First-principles data

BiMnSbO6 [P-31c]
functional: r2SCAN+U
distance to the convex hull: 0.0 meV/atom
ρ: 7.02 g/cm3
SOC-corrected formation energy: -1.630 eV/atom

Na3Ba3As2P [P-62m]
functional: r2SCAN+rVV10
distance to the convex hull: 5 meV/atom
cohesive energy: 3.24 eV/atom
ρ: 4.17 g/cm3

Cs<sub>4</sub>Ga<sub>5</sub>Al [C2, no. 5]
functional: r2SCAN
distance to the convex hull: 53 meV/atom
cohesive energy: 2.19 eV/atom
ρ: 3.13 g/cm3

LiMnP<sub>2</sub>O<sub>7</sub> [C2, no. 5]
functional: r2SCAN+U
distance to the convex hull: 0.0 meV/atom
ρ: 3.35 g/cm3

Sr<sub>2</sub>LaNbN<sub>4</sub> [Pmn2<sub>1</sub>, no. 31]
functional: r2SCAN
distance to the convex hull: 21 meV/atom
cohesive energy: 5.47 eV/atom
ρ: 4.94 g/cm3

CuCoP<sub>2</sub>O<sub>7</sub> [P1, no. 1]
functional: r2SCAN+U
distance to the convex hull: 25 meV/atom
ρ: 4.08 g/cm3

CsTlRe<sub>2</sub>O<sub>8</sub> [P-3m1, no. 164]
functional: r2SCAN+rVV10
distance to the convex hull: 71 meV/atom
cohesive energy: 5.28 eV/atom
ρ: 4.78 g/cm3
SOC-corrected formation energy: -1.763 eV/atom

Li<sub>2</sub>CoOF<sub>3</sub> [P4<sub>1</sub>, no. 76]
functional: r2SCAN+U
distance to the convex hull: 93 meV/atom
ρ: 3.41 g/cm3